Computed values

HSE06 run on La6C2NF3 [C2/m, No. 12] finished: calculated band gap = 0.00 eV
r2SCAN+rVV10 run on rubidium calcium tribromide [Pnma, No. 62], 300 K finished: frequency below which heat is carried (50%) = 101 cm-1, frequency below which heat is carried (90%) = 140 cm-1
r2SCAN+rVV10 run on Ca2Mn2Si2C [I4/mmm, No. 139] finished: permittivity at 633 nm (ε1) = 2.6, permittivity at 633 nm (ε2) = 15
r2SCAN run on SrNi2Al [P63/mmc, No. 194] finished: calculated band gap = 0.00 eV
PBEsol+D3(BJ) run on InAlN2 [P3m1, No. 156], (11-20)-plane biaxial strain: -1% finished: calculated smallest direct gap = 1.091 eV; vs experimental value: Al0.5In0.5N (alloy, wurtzite, P63mc): optical gap 2.56 eV (film, sputtered on sapphire, degenerate n-type 10^20-10^21 cm-3, Burstein-Moss shifted)
HSE06 run on Cs2NpSe4 [I4/mmm] finished: calculated gap of one spin = 2.76 eV
PET-OMAD-S (machine-learned potential) run on β-W-type Nb3In finished: formation energy = -0.01 eV per atom
r2SCAN run on Ba3Er2Cu2PtO10 [C2/m] finished: highest phonon frequency = 654 cm-1, highest longitudinal phonon frequency at gamma = 641 cm-1, mean phonon frequency = 287 cm-1, Debye temperature of the mean phonon frequency = 550 K, widest phonon gap = 0 cm-1, zero point energy = 53.3 meV/atom